Computed values

With r²SCAN, we obtain for GeN32Sc35 (space group No. 99) a conventional cell volume (68 atoms) of 816.0 Å³.
With r²SCAN, we obtain for LaO3Y (space group No. 148) a volume of the unit cell (hexagonal axes) of 480.7 Å³ and a number of atoms in the cell of 30.